r²SCAN+rVV10 predicts that AgGaTe2 (space group I-42d) has a relative energy of the α-NaFeO2-type form of 142 meV per atom.